* AsIn₃Te₄Zn in P1, #1: r²SCAN and r²SCAN+rVV10 (remark: signs depend on the cell's orientation) electronic contribution to the electro-optic coefficient r53 -4.19 pm/V, electronic contribution to the electro-optic coefficient r31 -4.24 pm/V, electronic contribution to the electro-optic coefficient r62 3.85 pm/V, electronic contribution to the electro-optic coefficient r21 3.83 pm/V, electronic contribution to the electro-optic coefficient r63 -3.02 pm/V, electronic contribution to the electro-optic coefficient r41 -3.05 pm/V